First-principles data

compound & symmetry & theory & barrier height for layer gliding [meV/Å^2] & interlayer sliding barrier (at the harder gap if there are two) [meV/Å^2] \\
\hline
tetragonal LaBiOSe$_{2}$ & P4/nmm & r2SCAN+D4 & 14.07 & 14.07 \\
tetragonal Hf$_{3}$Te$_{2}$ & I4/mmm & vdW-DF3-opt2 & 8.69 & 8.69 \\
trigonal Al$_{2}$VTe$_{4}$ & P-3m1 & r2SCAN+rVV10 & 1.43 & 1.43 \\
tetragonal SrCaCuO$_{2}$I$_{2}$ & I4mm & r2SCAN+U+rVV10 & 4.71 & 4.71 \\